Calculated properties

| formula | space group | case | theory | remark | result | experiment |
|---|---|---|---|---|---|---|
| NiAg3 | Pm-3m | - | PBEsol+DMFT | - | γ 11.464 mJ/(mol K²) | - |
| α-pentatantalum trisilicide (Ta5Si3) | - | - | r2SCAN | - | energy above the ground-state hull 53 meV per atom; cohesive energy 7.34 eV per atom; density of states at the Fermi energy 0.42 per eV per atom; unenhanced Sommerfeld coefficient γ 7.84 mJ/(mol K²); mass per unit volume 13.01 g/cc; formation energy with SOC -0.632 eV per atom | density 13.1 g/cm³ (α), formation enthalpy -335 kJ/mol (298 K) |
| Ga2NiRhSr(100) surface | I-4m2 | 8.2 Å slab | PBEsol+DMFT | - | γ 7.730 mJ/(mol K²) | - |
| Ba3SbBO3 | P63/mmc | - | r²SCAN+rVV10 | - | Cv (T = 50 K) 65.6 J/(mol K); Cv (T = 100 K) 112.0 J/(mol K); Cv (T = 200 K) 144.0 J/(mol K); Cv (T = 298 K) 160.0 J/(mol K); Cv (T = 600 K) 183.2 J/(mol K); Cv (T = 1000 K) 192.8 J/(mol K) | - |
| TaHfVS6 | R3 | - | PBEsol+DMFT | - | γ 92.97 mJ/(mol K²) | - |
| TaYbEu2O6 | C2/m | - | r2SCAN | - | energy above the ground-state hull 18 meV per atom; cohesive energy 6.53 eV per atom; density of states at the Fermi energy 1.17 per eV per atom; unenhanced Sommerfeld coefficient γ 27.6 mJ/(mol K²); mass per unit volume 9.05 g/cc; formation energy with SOC -3.398 eV per atom | - |
| YAg8 | I4/mmm | - | r2SCAN | - | energy above the ground-state hull 77 meV per atom; cohesive energy 3.05 eV per atom; density of states at the Fermi energy 0.33 per eV per atom; unenhanced Sommerfeld coefficient γ 6.93 mJ/(mol K²); mass per unit volume 9.45 g/cc | - |
| glassy B0.34C0.66 (2.006 g/cm3) | - | - | r²SCAN+rVV10 | a learned potential made the glass | phonon contribution to the entropy at 300 K 0.858 k_B per atom; phonon zero-point energy 142 meV per atom | - |
| barium vanadium trisulfide (BaVS3) | C2221 | - | PBEsol+DMFT | - | γ 36.860 mJ/(mol K²) | - |
| FeB-type titanium monosilicide (TiSi) | Pnma | - | PBEsol+DMFT | - | γ 1.336 mJ/(mol K²) | - |
| GaFe3 | Immm | - | r2SCAN | - | energy above the ground-state hull 25 meV per atom; cohesive energy 4.31 eV per atom; density of states at the Fermi energy 0.48 per eV per atom; unenhanced Sommerfeld coefficient γ 4.48 mJ/(mol K²); mass per unit volume 8.05 g/cc | - |
| ZrCoGe | Pnma | - | r2SCAN | - | energy above the ground-state hull 0.0 meV per atom; cohesive energy 5.45 eV per atom; density of states at the Fermi energy 0.64 per eV per atom; unenhanced Sommerfeld coefficient γ 4.50 mJ/(mol K²); mass per unit volume 7.90 g/cc | - |
| Mn2ZrP2(100) surface | I4/mmm | 5.7 Å slab | PBEsol+DMFT | - | γ 57.45 mJ/(mol K²) | - |
| Remeika phase Sn13Co4Ca3 | - | - | r2SCAN | - | energy above the ground-state hull 53 meV per atom; cohesive energy 3.57 eV per atom; density of states at the Fermi energy 0.54 per eV per atom; unenhanced Sommerfeld coefficient γ 25.4 mJ/(mol K²); mass per unit volume 7.21 g/cc; formation energy with SOC -0.193 eV per atom | - |
| Co5W | Cmmm | - | PBEsol+DMFT | - | γ 34.134 mJ/(mol K²) | - |
| RhIrW2 | Cmmm | - | PBEsol+DMFT | - | γ 4.100 mJ/(mol K²) | - |
| AgRbSe4 | P212121 | - | r²SCAN+rVV10 | - | Cv (T = 50 K) 77.4 J/(mol K); Cv (T = 100 K) 117.6 J/(mol K); Cv (T = 200 K) 139.2 J/(mol K); Cv (T = 298 K) 144.6 J/(mol K); Cv (T = 600 K) 148.2 J/(mol K); Cv (T = 1000 K) 149.4 J/(mol K) | - |
| PtLa6P2S3 | C2/m | - | r²SCAN+rVV10 | - | energy above the ground-state hull 51 meV per atom; cohesive energy 6.02 eV per atom; density of states at the Fermi energy 0.56 per eV per atom; unenhanced Sommerfeld coefficient γ 15.8 mJ/(mol K²); mass per unit volume 6.20 g/cc; formation energy with SOC -2.030 eV per atom | - |
| InZnAsTe | R3m | - | r²SCAN+rVV10 | - | S_vib(50 K) 26.0 J/(mol K); S_vib(100 K) 64.4 J/(mol K); S_vib(200 K) 121.6 J/(mol K); S_vib(298 K) 158.8 J/(mol K); S_vib(600 K) 226.8 J/(mol K); S_vib(1000 K) 277.6 J/(mol K) | - |
| Ag4La5 | C2/m | - | r2SCAN | - | energy above the ground-state hull 41 meV per atom; cohesive energy 3.66 eV per atom; density of states at the Fermi energy 0.96 per eV per atom; unenhanced Sommerfeld coefficient γ 20.43 mJ/(mol K²); mass per unit volume 6.85 g/cc | - |
| CuPd6Sc5 | Immm | - | r2SCAN | - | energy above the ground-state hull 45 meV per atom; cohesive energy 4.85 eV per atom; density of states at the Fermi energy 0.60 per eV per atom; unenhanced Sommerfeld coefficient γ 17.0 mJ/(mol K²); mass per unit volume 7.53 g/cc | - |
| UY3N4 | I4/mmm | - | r2SCAN | - | energy above the ground-state hull 16 meV per atom; cohesive energy 6.48 eV per atom; density of states at the Fermi energy 0.29 per eV per atom; unenhanced Sommerfeld coefficient γ 5.44 mJ/(mol K²); mass per unit volume 7.94 g/cc; formation energy with SOC -1.866 eV per atom | - |
| ScLaC2 | C2/m | - | PET-MAD, harmonic, on a structure that the potential relaxed and DFT didn't | - | MLIP ratio of the top to the bottom of the first phonon gap (1 if gapless) 1.05; zero-point energy from a machine-learned potential 57.9 meV per atom; vibrational contribution to the entropy at T = 298 K (ML potential) 98.0 J/(mol K) | - |
| Ag3PdSc4 | P4/mmm | - | PBEsol+DMFT | - | γ 13.520 mJ/(mol K²) | - |
| montebrasite (LiAlPO5H) | - | - | r2SCAN | - | S_vib(50 K) 1.8 J/(mol K); S_vib(100 K) 15.3 J/(mol K); S_vib(200 K) 58.5 J/(mol K); S_vib(298 K) 102.6 J/(mol K); S_vib(600 K) 214.2 J/(mol K); S_vib(1000 K) 314.1 J/(mol K) | - |
| CsEuBr3 | Pnma | - | r²SCAN+rVV10 | - | S_vib(50 K) 75.0 J/(mol K); S_vib(100 K) 144.0 J/(mol K); S_vib(200 K) 225.0 J/(mol K); S_vib(298 K) 273.5 J/(mol K); S_vib(600 K) 360.0 J/(mol K); S_vib(1000 K) 423.5 J/(mol K) | - |
| titanium nickelide (TiNi) | P4/nmm | - | PBEsol+DMFT | - | γ 7.854 mJ/(mol K²) | - |
| glassy In0.61Mg0.2Zn0.19O1.305 | - | - | r²SCAN+rVV10 | a learned potential made the glass | phonon contribution to the entropy at 300 K 2.61 k_B per atom; phonon zero-point energy 61.1 meV per atom | - |
| ordered In0.4Ga0.4Al0.2Sb | I-4m2 | - | PET-OMAD-S (machine-learned potential) | - | lowest optical-branch frequency at the BZ center (negative for an imaginary mode) 36.67 cm-1; average linear thermal expansion coefficient at 300 K 1.799 10⁻⁶/K; mean Gruneisen parameter ⟨γ⟩ (300 K) 0.188; heat capacity at constant pressure (300 K) 47.60 J/(mol K); entropy S at T = 298.15 K 82.30 J/(mol K) | - |
| ScTiIn2 | P4/mmm | - | r2SCAN | - | energy above the ground-state hull 0.0 meV per atom; cohesive energy 3.81 eV per atom; density of states at the Fermi energy 0.25 per eV per atom; unenhanced Sommerfeld coefficient γ 2.36 mJ/(mol K²); mass per unit volume 6.43 g/cc | - |
| V2Zr2C3N | R-3m | - | PBEsol+DMFT | - | γ 13.824 mJ/(mol K²) | - |
| ZnCo4Sc | F-43m | uniaxially strained by +4.5% along [111] | PBEsol+DMFT | - | γ 69.00 mJ/(mol K²) | - |